Calculated properties

According to HSE06, LiTlMnCl4 (P21/m) has a calculated minimum direct energy gap of 5.09 eV and a calculated energy gap including spin-orbit interaction of 4.71 eV.
According to r2SCAN+U, La5O12V2 (#5) (at 300 kelvin) has a phonon frequency below which 50% of the heat is carried for a grain size of 100 nm of 64 cm-1 and a phonon frequency below which 90% of the heat is carried for a grain size of 100 nm of 307 cm-1.